First-principles data

Task: estimate the r2SCAN result for AgAuIn2Te4 (I-42m).
Answer: unit cell volume (16 atoms) 538.4 Å³

Q: What does SevenNet-0 (machine-learned potential) give for Ta3VO8 (C222) (remark: doubtful: it relaxed to a cell whose proportions differ from the given one's by over 8%)?
A: The unit cell volume (Z = 2) is 317.2 Å³.

Task: estimate the HSE06+D3(BJ) result for TiZr3S4Se4 (P3m1).
Answer: volume of the conventional unit cell 262.6 Å³ and number of formula units Z 1

Task: estimate the PBE result for GaAlN2 (R3m).
Answer: cell volume (hexagonal axes) 134.4 Å³, number of formula units Z 3 and volume per atom 11.20 Å³

Task: estimate the r2SCAN result for Ba2Be(PO4)2 (Pc).
Answer: cell volume V 374.4 Å³ and number of atoms in the cell 26

Q: What does r2SCAN+rVV10 give for BaInBi4 (F-43m)?
A: The volume of the conventional unit cell is 828.0 Å³, the number of atoms in the cell is 24 and the volume per atom is 34.50 Å³.

Q: What does r2SCAN give for fluorite-type SnO2 (Fm-3m)?
A: The cell volume is 130.9 Å³ and the number of formula units Z is 4.

Task: estimate the SevenNet-l3i5 (machine-learned potential) result for half-Heusler LiAlSi.
Answer: cell volume V 209.3 Å³ and number of formula units Z 4

Q: What does LDA give for Bi2OS2 (P4/nmm)?
A: The unit-cell volume is 211.3 Å³ and the number of formula units Z is 2.

Q: What does HSE06 give for LiCdSeI (R3m)?
A: The cell volume (hexagonal axes) is 366.2 Å³ and the number of formula units Z is 3.

Task: estimate the PBEsol result for TaNb3N4 (C2).
Answer: cell volume 169.9 Å³ and number of formula units Z 2

Q: What does PBE give for VSe (P63/mmc) (remark: not the ground state)?
A: The volume of the unit cell is 71.36 Å³ and the number of atoms in the cell is 4.

Task: estimate the rVV10 result for ZrMoSe2Te2 (P2/m).
Answer: conventional cell volume (6 atoms) 155.1 Å³ and volume per atom 25.85 Å³

Task: estimate the r2SCAN+D3(BJ) result for Be2Br3Cl (Cm).
Answer: cell volume V 304.9 Å³ and number of formula units Z 2

Q: What does r2SCAN+rVV10 give for BSe (R-3m)?
A: The unit cell volume (hexagonal axes, Z = 6) is 194.9 Å³.

Q: What does HSE06 give for CaZn4Se4S (Imm2)?
A: The unit cell volume (Z = 2) is 478.0 Å³.